Simulation summary

Crystal, Symmetry, Method, Remark, Bulk/shear modulus ratio, P-wave velocity VP [km/s], Shear sound velocity [km/s], Mean sound speed [km/s], Characteristic Debye temperature Θ [K], Minimal lattice thermal conductivity (k_min) [W/mK]
AgNi₃O, Pm-3m, DFT-r2SCAN, "metallic, and in good metals electrons carry most of the heat", 2.64, 5.18, 2.60, 2.91, 386, 1.1
Nb₂PRbS₁₀, Pc, DFT-r2SCAN, -, 1.82, 3.01, 1.70, 1.89, 192, 0.42
yttrium thiophosphate, P2₁/c, r²SCAN+rVV10, -, 1.95, 3.73, 2.06, 2.30, 238, 0.53
Mg₃MoN₄, Pmn2₁, DFT-r2SCAN, -, 2.16, 7.54, 4.03, 4.51, 574, 1.6